According to optB88-vdW, intermetallic CaPdAg (space group No. 74) (on the lattice of CaPdCu) has a theoretical Eg of 0.00 eV.
According to r2SCAN, barium hafnium nitride (BaHfN2) (space group No. 129) has a lowest zone-center optical phonon frequency (negative if imaginary) of 71.18 cm⁻¹.
At the r2SCAN level, intermetallic Y6NiSn2 (space group No. 189) shows a plasma frequency ωp of 2.68 eV, a vF,rms of 3.47 ×10⁵ m/s, a ρλ of 26.6 ×10⁻¹⁶ Ω m², a minimum plasma frequency of 1.36 eV, a maximum Drude plasma frequency of 4.22 eV and a figure of merit ρλ along the optimal transport axis of 11.4 ×10⁻¹⁶ Ω m².
At the r2SCAN level, potassium barium iridium oxide (KBa3IrO6) (space group No. 167) shows a K 3p electron count per atom (filled states) of 5.9, a centre of gravity of the occupied K 3p states with respect to the top of the valence band of -13.34 eV, a Ba 5p electron count per atom (filled states) of 5.9, a centre of gravity of the occupied Ba 5p states with respect to the top of the valence band of -12.10 eV, an Ir 5d electron count per atom (filled states) of 6.4 and a centre of gravity of the occupied Ir 5d states with respect to the top of the valence band of -4.29 eV.